DFT results

With r2SCAN+rVV10, we obtain for Pb2PdCl6 (#14) a vibrational entropy (50 K) of 69.3 J/(mol K), a vibrational entropy (100 K) of 158.4 J/(mol K), a vibrational entropy (200 K) of 285.3 J/(mol K), a vibrational entropy (298 K) of 368.1 J/(mol K), a vibrational entropy (600 K) of 521.1 J/(mol K) and a vibrational entropy (1000 K) of 634.5 J/(mol K).
Calculations on Mg3Ir3Si8 (#216) with DFT-r2SCAN yield a vibrational entropy (50 K) of 18 J/(mol K), a vibrational entropy (100 K) of 87 J/(mol K), a vibrational entropy (200 K) of 234 J/(mol K), a vibrational entropy (298 K) of 349 J/(mol K), a vibrational entropy (600 K) of 577 J/(mol K) and a vibrational entropy (1000 K) of 750 J/(mol K).
With DFT-r2SCAN, we obtain for KNaEuTaO5 (#129) a vibrational entropy (50 K) of 20.7 J/(mol K), a vibrational entropy (100 K) of 65.7 J/(mol K), a vibrational entropy (200 K) of 151.2 J/(mol K), a vibrational entropy (298 K) of 218.7 J/(mol K), a vibrational entropy (600 K) of 357.3 J/(mol K) and a vibrational entropy (1000 K) of 468.0 J/(mol K).
Calculations on Cs3Ca2MgCl9 (#164) with r2SCAN+rVV10 yield a vibrational entropy (50 K) of 110 J/(mol K), a vibrational entropy (100 K) of 261 J/(mol K), a vibrational entropy (200 K) of 474 J/(mol K), a vibrational entropy (298 K) of 614 J/(mol K), a vibrational entropy (600 K) of 868 J/(mol K) and a vibrational entropy (1000 K) of 1058 J/(mol K).
Calculations on alpha-cuprous tetrachloroaluminate (CuAlCl4) with DFT-r2SCAN yield a vibrational entropy (50 K) of 37.8 J/(mol K), a vibrational entropy (100 K) of 88.2 J/(mol K), a vibrational entropy (200 K) of 162.6 J/(mol K), a vibrational entropy (298 K) of 214.2 J/(mol K), a vibrational entropy (600 K) of 313.2 J/(mol K) and a vibrational entropy (1000 K) of 388.2 J/(mol K).
With DFT-r2SCAN, we obtain for Mn5B6 (#65) a vibrational entropy (50 K) of 2 J/(mol K), a vibrational entropy (100 K) of 20 J/(mol K), a vibrational entropy (200 K) of 84 J/(mol K), a vibrational entropy (298 K) of 147 J/(mol K), a vibrational entropy (600 K) of 302 J/(mol K) and a vibrational entropy (1000 K) of 433 J/(mol K).
With DFT-r2SCAN, we obtain for alpha-distrontium divanadate (Sr2V2O7) (#2) a vibrational entropy (50 K) of 23 J/(mol K), a vibrational entropy (100 K) of 75 J/(mol K), a vibrational entropy (200 K) of 172 J/(mol K), a vibrational entropy (298 K) of 248 J/(mol K), a vibrational entropy (600 K) of 409 J/(mol K) and a vibrational entropy (1000 K) of 541 J/(mol K).
Calculations on Bi2MnSnO6 (R3) with r2SCAN+U yield a vibrational entropy (50 K) of 27 J/(mol K), a vibrational entropy (100 K) of 77 J/(mol K), a vibrational entropy (200 K) of 173 J/(mol K), a vibrational entropy (298 K) of 249 J/(mol K), a vibrational entropy (600 K) of 406 J/(mol K) and a vibrational entropy (1000 K) of 530 J/(mol K).
Calculations on BaCaZnP2 (#36) with r2SCAN+rVV10 yield a vibrational entropy (50 K) of 18.0 J/(mol K), a vibrational entropy (100 K) of 56.0 J/(mol K), a vibrational entropy (200 K) of 120.5 J/(mol K), a vibrational entropy (298 K) of 165.0 J/(mol K), a vibrational entropy (600 K) of 249.0 J/(mol K) and a vibrational entropy (1000 K) of 312.0 J/(mol K).
With DFT-r2SCAN, we obtain for BeSnN2 (#33) a vibrational entropy (50 K) of 2.8 J/(mol K), a vibrational entropy (100 K) of 11.6 J/(mol K), a vibrational entropy (200 K) of 32.8 J/(mol K), a vibrational entropy (298 K) of 54.4 J/(mol K), a vibrational entropy (600 K) of 109.2 J/(mol K) and a vibrational entropy (1000 K) of 156.0 J/(mol K).
With DFT-r2SCAN, we obtain for KGa(SeO4)2 (#12) a vibrational entropy (50 K) of 26 J/(mol K), a vibrational entropy (100 K) of 78 J/(mol K), a vibrational entropy (200 K) of 178 J/(mol K), a vibrational entropy (298 K) of 257 J/(mol K), a vibrational entropy (600 K) of 430 J/(mol K) and a vibrational entropy (1000 K) of 574 J/(mol K).
Calculations on CaNiSi2O6 (C2/c) with r2SCAN+U yield a vibrational entropy (50 K) of 5 J/(mol K), a vibrational entropy (100 K) of 29 J/(mol K), a vibrational entropy (200 K) of 93 J/(mol K), a vibrational entropy (298 K) of 152 J/(mol K), a vibrational entropy (600 K) of 289 J/(mol K) and a vibrational entropy (1000 K) of 406 J/(mol K).
Calculations on ScAlWO6 (#163) with DFT-r2SCAN yield a vibrational entropy (50 K) of 6.3 J/(mol K), a vibrational entropy (100 K) of 27.9 J/(mol K), a vibrational entropy (200 K) of 85.5 J/(mol K), a vibrational entropy (298 K) of 141.3 J/(mol K), a vibrational entropy (600 K) of 270.9 J/(mol K) and a vibrational entropy (1000 K) of 378.0 J/(mol K).
With r2SCAN+rVV10, we obtain for Eu2PI (R-3m) a vibrational entropy (50 K) of 30.8 J/(mol K), a vibrational entropy (100 K) of 75.2 J/(mol K), a vibrational entropy (200 K) of 134.8 J/(mol K), a vibrational entropy (298 K) of 172.4 J/(mol K), a vibrational entropy (600 K) of 240.8 J/(mol K) and a vibrational entropy (1000 K) of 291.6 J/(mol K).
Calculations on monoclinic Li2Fe(SO4)2 with r2SCAN+U yield a vibrational entropy (50 K) of 13 J/(mol K), a vibrational entropy (100 K) of 53 J/(mol K), a vibrational entropy (200 K) of 140 J/(mol K), a vibrational entropy (298 K) of 216 J/(mol K), a vibrational entropy (600 K) of 389 J/(mol K) and a vibrational entropy (1000 K) of 538 J/(mol K).
With r2SCAN+U+rVV10, we obtain for MnCr2O8 (P-3) a vibrational entropy (50 K) of 13 J/(mol K), a vibrational entropy (100 K) of 47 J/(mol K), a vibrational entropy (200 K) of 125 J/(mol K), a vibrational entropy (298 K) of 194 J/(mol K), a vibrational entropy (600 K) of 348 J/(mol K) and a vibrational entropy (1000 K) of 477 J/(mol K).
Calculations on rock-salt yttrium monoselenide (YSe) with DFT-r2SCAN yield a vibrational entropy (50 K) of 9.8 J/(mol K), a vibrational entropy (100 K) of 29.2 J/(mol K), a vibrational entropy (200 K) of 58.0 J/(mol K), a vibrational entropy (298 K) of 76.8 J/(mol K), a vibrational entropy (600 K) of 110.8 J/(mol K) and a vibrational entropy (1000 K) of 136.2 J/(mol K).
Calculations on SrMn(BO3)2 (#148) with r2SCAN+U yield a vibrational entropy (50 K) of 8 J/(mol K), a vibrational entropy (100 K) of 33 J/(mol K), a vibrational entropy (200 K) of 93 J/(mol K), a vibrational entropy (298 K) of 148 J/(mol K), a vibrational entropy (600 K) of 278 J/(mol K) and a vibrational entropy (1000 K) of 392 J/(mol K).
With DFT-r2SCAN, we obtain for SrPtTeO6 (#149) a vibrational entropy (50 K) of 14.4 J/(mol K), a vibrational entropy (100 K) of 46.8 J/(mol K), a vibrational entropy (200 K) of 113.4 J/(mol K), a vibrational entropy (298 K) of 171.9 J/(mol K), a vibrational entropy (600 K) of 304.2 J/(mol K) and a vibrational entropy (1000 K) of 413.1 J/(mol K).
Calculations on BiGaCrO6 (P42nm) with DFT-r2SCAN yield a vibrational entropy (50 K) of 8.1 J/(mol K), a vibrational entropy (100 K) of 35.1 J/(mol K), a vibrational entropy (200 K) of 101.7 J/(mol K), a vibrational entropy (298 K) of 162.9 J/(mol K), a vibrational entropy (600 K) of 297.0 J/(mol K) and a vibrational entropy (1000 K) of 405.9 J/(mol K).
With DFT-r2SCAN, we obtain for Ru2Si (#62) a vibrational entropy (50 K) of 4.2 J/(mol K), a vibrational entropy (100 K) of 20.4 J/(mol K), a vibrational entropy (200 K) of 53.7 J/(mol K), a vibrational entropy (298 K) of 79.2 J/(mol K), a vibrational entropy (600 K) of 128.4 J/(mol K) and a vibrational entropy (1000 K) of 165.9 J/(mol K).
With DFT-r2SCAN, we obtain for NaBa3PaO6 (#167) a vibrational entropy (50 K) of 36 J/(mol K), a vibrational entropy (100 K) of 111 J/(mol K), a vibrational entropy (200 K) of 239 J/(mol K), a vibrational entropy (298 K) of 331 J/(mol K), a vibrational entropy (600 K) of 510 J/(mol K) and a vibrational entropy (1000 K) of 647 J/(mol K).
With r2SCAN+rVV10, we obtain for BaSe2S (#113) a vibrational entropy (50 K) of 27.2 J/(mol K), a vibrational entropy (100 K) of 68.4 J/(mol K), a vibrational entropy (200 K) of 124.8 J/(mol K), a vibrational entropy (298 K) of 161.6 J/(mol K), a vibrational entropy (600 K) of 229.6 J/(mol K) and a vibrational entropy (1000 K) of 280.0 J/(mol K).
Calculations on La2ScVO6 (#14) with r2SCAN+U yield a vibrational entropy (50 K) of 14 J/(mol K), a vibrational entropy (100 K) of 52 J/(mol K), a vibrational entropy (200 K) of 137 J/(mol K), a vibrational entropy (298 K) of 211 J/(mol K), a vibrational entropy (600 K) of 365 J/(mol K) and a vibrational entropy (1000 K) of 488 J/(mol K).